First-principles data

crystal; space group; system; method; remark; result
La3Pd2Au9; Immm; -; r2SCAN meta-GGA; -; ρλ along the worst axis 37.4 ×10⁻¹⁶ Ω m²
monoclinic Cu2UP2O10; C2/m; -; HSE06 hybrid DFT; -; "calculated energy separation between the highest filled and lowest empty states 3.823 eV; maximum site-projected spin moment 0.778 μB"
rhombohedral AlScCO; R-3m; -; r2SCAN meta-GGA; -; "shear elastic modulus 130 GPa; Young's modulus E 316 GPa; Poisson ratio (ν) 0.22; volumetric mass density 3.58 g/cc; bulk modulus (K) 185 GPa; A_U 0.05"
hexagonal MoW2Te6; P-6m2; -; r²SCAN + spin-orbit coupling; -; spin splitting of the conduction band 73 meV
tetragonal Mo2PaSrO8; I-4; -; r²SCAN+U; -; m_e* 7.40 m_0
rhombohedral MnP2S6; R3; -; HSE06 hybrid DFT; -; calculated band gap 1.07 eV
triclinic InScCu2S3Te; P1; -; r2SCAN meta-GGA; -; average nearest-neighbor distance around Sc (CN = 4) 2.564 Å
triclinic C14H28Eu2N4O24; P-1; -; r²SCAN+rVV10; -; "density of states effective mass for electrons 21 m_0; electron effective density of states (Nc) at room temperature 2.4e+21 per cm³; energy separation to the next conduction band of the same spin 2.17 eV; hole density-of-states effective mass 13 m_0; effective density of states in the valence band at room temperature 1.2e+21 per cm³; valence-band separation E_v1 − E_v2 within the VBM spin channel 0.09 eV"
Th2O(PO4)2; Cmce; F on O's site, site 4a at 0 0 0; DD-RSH-CAM; -; "(+1/0) CTL above the VBM 7.77 eV; (+1/0) CTL below the CBM 1.50 eV"
monoclinic SnAl4Se7; Pc; Si on the Al site, site 2a at 0 0.06 0; r²SCAN+rVV10 with HSE06 band edges; further charges may be stable; "(+1/-1) CTL above the VBM 2.22 eV; (+1/-1) CTL below the CBM 0.99 eV"
CdBeSe2; Pna21; Al on Be's site, in the growth that favours it most; r²SCAN with HSE06 band edges; -; E_form (E_F at midgap) -0.17 eV
rhombohedral InBr3; R-3; Se on the Br site, in the growth that favours it most; r²SCAN+rVV10 with HSE06 band edges; -; E_form (E_F at midgap) 1.37 eV
triclinic ErNaP2S6; P-1; -; r2SCAN meta-GGA; -; "single-crystal elastic constant C44 24.0 GPa; single-crystal elastic constant C55 15.1 GPa; single-crystal elastic constant C66 14.4 GPa; single-crystal elastic constant C14 -3.8 GPa; single-crystal elastic constant C15 3.2 GPa; single-crystal elastic constant C16 -1.8 GPa"
monoclinic Ir10VNb; C2/m; on the lattice of ZrNbIr10; SCAN+rVV10; -; DOS near E_F (about ±0.4 eV) 0.675 states/eV per atom
tetragonal Ni4W; I4/mmm; -; DFT-LDA; -; E_form 0.03 eV atom⁻¹
GaAl3N4; P3m1; -; a fit to the RPA's screening (on r²SCAN's bands); -; inverse range of the dielectric screening 1.40 Å⁻¹
P4/mmm NbIr(101) on I41md NbP(001); -; -; r²SCAN+rVV10; -; shortest distance across the interface 2.67 Å
Rb6Br2Cl3F; C2/m; -; r²SCAN+rVV10; -; "average Bader charge of Rb 0.85 e; average Bader charge of Br -0.82 e; average Bader charge of Cl -0.85 e; average Bader charge of F -0.90 e"
tetragonal Ga8AgY2; P4/mmm; -; r2SCAN meta-GGA; -; "imaginary part of the interband dielectric function at 0.5 eV 126; imaginary part of the interband dielectric function at 0.75 eV 63; imaginary part of the interband dielectric function at 1 eV 43; imaginary part of the interband dielectric function at 1.25 eV 39; imaginary part of the interband dielectric function at 1.5 eV 33; imaginary part of the interband dielectric function at 2 eV 32"
orthorhombic SnAg5La6; Immm; -; r2SCAN meta-GGA; -; "ω_p 2.54 eV; root-mean-square Fermi velocity 2.68 ×10⁵ m/s; electrical resistivity times electron MFP 23.6 ×10⁻¹⁶ Ω m²; smallest intraband plasma frequency 2.38 eV; ħω_p (max) 2.62 eV; best-axis ρλ 22.4 ×10⁻¹⁶ Ω m²"
Cs2CuVS4; Fddd; -; HSE06 hybrid DFT; -; "calculated min. direct gap 2.64 eV; calculated E_g^SOC 2.29 eV"
C24H36N2NiO8; P1; -; r²SCAN+rVV10; -; hole effective mass m_h* at 6° from the b* axis 18 m_0
hexagonal GaYO3; P6_3/mmc; -; r2SCAN meta-GGA; -; "frequency of the most intense IR-active phonon 337 1/cm; intensity of the strongest IR band 2519 km/mol; total integrated IR intensity 3815 km/mol; maximum polar-mode LO frequency ω_LO 729 1/cm"
tetragonal Bi3SnPd4Sr2; P-4m2; -; r²SCAN+rVV10; -; atomic volume 24.5 Å3/atom